- HfNi3Ga2 in P63/mmc: r2SCAN unit-cell volume 160.4 Å³, number of atoms in the cell 12
- Y2O2Te (yttrium oxytelluride) in I4/mmm, No. 139: r2SCAN+rVV10 conventional cell volume (10 atoms) 190.1 Å³
- Ba5Al5Sn in P-6m2, No. 187: r2SCAN unit cell volume 358.3 Å³, number of formula units Z 1
- TaPbSe2 in P-6m2, No. 187: PET-OMat-S (machine-learned potential) cell volume 99.65 Å³, number of atoms in the cell 4, volume per atom 24.91 Å³